{"compound": "Fe(BF4)F", "space_group": "C2/c", "method": "HSE06 hybrid DFT", "highest Fe on-site moment magnitude within atom-centered spheres [μB]": 3.39}
{"compound": "alpha-NaVO₃", "space_group": "No. 15", "system": "T/K = 300", "method": "r2SCAN meta-GGA", "frequency below which phonons contribute 50% of κ_L [cm-1]": 105, "frequency below which phonons contribute 90% of κ_L [cm-1]": 793}
{"compound": "C₉H₁₃Cl₂N₃O", "space_group": "No. 2", "method": "r2SCAN+rVV10", "energy separation between the two highest valence bands [eV]": 0.07}
{"compound": "KTlAu2I4", "space_group": "I222", "system": "-3.6% biaxial strain in the (010) plane", "method": "HSE06 hybrid DFT", "atomic volume [Å3/atom]": 40.2}
{"compound": "Pd₁₅Zn₄Sb", "space_group": "No. 123", "method": "r2SCAN meta-GGA", "ρλ along the worst axis [×10⁻¹⁶ Ω m²]": 16.8}
{"compound": "h-GaTe", "system": "gold-for-tellurium substitution, 1 of 16 replaced", "method": "TM", "theoretical E_LUMO − E_HOMO [eV]": 0.000}
{"compound": "NH₄(C₂HO₄)(C₂H₂O₄)·2H₂O", "space_group": "No. 2", "method": "r2SCAN+rVV10", "hole effective mass along a direction 13° from [11̄1] [m_0]": 10, "hole effective mass along a direction 12° from [111] [m_0]": 14}
{"compound": "Sc₁₁Nb₃O₂₄", "space_group": "No. 1", "method": "r2SCAN meta-GGA", "mean Sc Bader volume [Å³]": 8.4, "mean Nb Bader volume [Å³]": 9.0, "mean O Bader volume [Å³]": 13.0}
{"compound": "LaPt₇Sb₂P₂", "space_group": "No. 139", "method": "r2SCAN meta-GGA", "perceptual lightness L*": 79, "CIELAB a*": 4, "b*": -1, "CIE 1976 a,b chroma": 4}
{"compound": "amorphous Ge₃₉Te₃₂Se₂₉", "method": "r2SCAN with HSE06's shift", "remark": "a learned potential made the glass; this method failed a lab check: Tauc gap, between like materials", "theoretical Tauc band gap [eV]": 0.788}
{"compound": "Au₅InGa", "space_group": "No. 123", "method": "r2SCAN meta-GGA", "imaginary dielectric function ε_2 (interband only) at 0.5 eV": 75, "imaginary dielectric function ε_2 (interband only) at 0.75 eV": 33, "imaginary dielectric function ε_2 (interband only) at 1 eV": 21, "imaginary dielectric function ε_2 (interband only) at 1.25 eV": 18, "imaginary dielectric function ε_2 (interband only) at 1.5 eV": 17, "imaginary dielectric function ε_2 (interband only) at 2 eV": 11}
{"compound": "ZnV₃O₈", "space_group": "No. 8", "method": "r2SCAN+U", "Curie temperature [K]": 46, "MFA critical temperature T_c [K]": 90, "Weiss constant θ [K]": 90, "magnon energy bandwidth [meV]": 82, "spin-wave stiffness constant D [meV Å²]": 103, "exchange stiffness constant [pJ/m]": 0.30}
{"compound": "Cd2BrCl3", "space_group": "Pm", "method": "r2SCAN+rVV10 shifted to the HSE06 gap", "energy at which direct absorption first reaches 1 per micrometre [eV]": 4.64, "theoretical optical absorption onset relative to E_g [eV]": 0.26, "energy at which direct absorption first reaches 10 per micrometre [eV]": 5.51, "589 nm absorption coefficient due to k-conserving transitions [per μm]": 0.00, "theoretical maximum power conversion efficiency of a 0.5 μm thick solar cell from direct absorption [%]": 0.0}
{"compound": "Sn₅Te₆", "space_group": "No. 166", "method": "r2SCAN meta-GGA", "superconducting energy gap [meV]": 0.10, "λ_L [nm]": 96, "ξ [nm]": 600, "Sommerfeld constant γ including the electron-phonon factor (1 + λ) [mJ/(K² mol of formula units)]": 15, "N(E_F) for both spins [per eV per atom]": 0.39, "intraband plasma frequency Ω_p [eV]": 2.5}
{"compound": "Cu₂Ag", "space_group": "No. 63", "method": "DFT-LDA", "formation energy from the elements [eV/atom]": 0.09}
{"compound": "Cu₂CrS₄", "space_group": "No. 121", "system": "T/K = 300", "method": "r2SCAN+rVV10", "intragranular κ_lat along the a axis (grain size 100 nm) [W/m-K]": 7.4, "phonon thermal conductivity in the b direction inside one 100 nm grain [W/m-K]": 7.4, "κ_L ∥ c (within one 100 nm grain) [W/m-K]": 1.0}